IrSbTe (space group P2_1/c, #14) | PBEsol | conventional cell volume 273.6 Å³ | number of formula units Z 4
TaAm3LiO6 (space group R-3c, #167) | r²SCAN | conventional cell volume (hexagonal axes, 66 atoms) 906.2 Å³
Tm2BaO4 (space group Cmcm, #63) | r²SCAN | conventional cell volume (Z = 4) 422.8 Å³
Ga2ZnMg3P2N8 (space group P1, #1) | HSE06 | conventional cell volume 173.9 Å³ | number of formula units Z 1 | volume per atom 10.87 Å³
SnCu2Se2S (space group Cmc2_1, #36) | HSE06+D3 | conventional cell volume (Z = 4) 513.6 Å³ | volume per atom 21.40 Å³
Cr2AsP3 (space group Pm, #6) | r2SCAN+rVV10 | conventional cell volume 93.66 Å³ | number of formula units Z 1
Zn4CuBa (space group C2/m, #12) | r²SCAN | conventional cell volume (Z = 4) 488.6 Å³
CdNi3 (space group P6_3/mmc, #194) | r²SCAN | conventional cell volume 101.1 Å³ | number of atoms in the cell 8 | volume per atom 12.63 Å³
Li4Au2SnPb (space group R3m) | PBE | conventional cell volume (hexagonal axes, Z = 3) 436.6 Å³
BiNd2N (space group P4/nmm, #129) | r2SCAN+rVV10 | conventional cell volume 207.4 Å³ | number of formula units Z 2
ZnIn2Se4 (space group Fd-3m) | MACE-MPA-0 (machine-learned potential) | conventional cell volume (Z = 8) 1441 Å³ | volume per atom 25.73 Å³
InAuRhY (space group Pmmm, #47) | r2SCAN+SOC | conventional cell volume 78.28 Å³ | number of atoms in the cell 4 | volume per atom 19.57 Å³